Crystal	Symmetry	Theory	Field gradient Vzz (Sr) [×10²¹ V/m²]	Field gradient's asymmetry (Sr)	Quadrupole coupling size (Sr) [MHz]	Highest NQR line (Sr) [MHz]	Field gradient Vzz (Cl) [×10²¹ V/m²]	Field gradient's asymmetry (Cl)
KTlSrCl6	P-31c	r2SCAN+rVV10	2.73	0.00	20.1	3.35	12.6	0.32